crystal & space group & method & remark & result \\
\hline
GeMg$_{3}$N$_{4}$Sr & Cm, #8 & r2SCAN meta-GGA & - & magnetic moment per formula unit 0.00 μB \\
tetragonal NaErF$_4$ & I4$_1$/amd & r2SCAN meta-GGA & 4f moments left out & magnetic moment per formula unit 0.00 μB \\
FeNi$_{2}$O$_{6}$Sb & R3, #146 & HSE06 hybrid DFT & - & magnetic moment per formula unit 1.0 μB \\
H$_{2}$SiCO & P4/m, #83 & r2SCAN+rVV10 & - & total spin moment per formula unit 0.00 μB \\
Na$_{3}$O$_{4}$P & I$\bar{4}$2d, #122 & r2SCAN meta-GGA & - & total spin moment 0.00 μB per formula unit \\
AlLuSi & Cmcm, #63 & r2SCAN meta-GGA & - & magnetic moment 0.00 μB/formula unit \\
CrO$_{6}$P$_{2}$ & C2/c, #15 & r2SCAN+U & - & total spin moment 0.00 μB per formula unit \\
LiLu3O4 & Pm-3m & r2SCAN meta-GGA & - & magnetic moment 0.00 μB/formula unit \\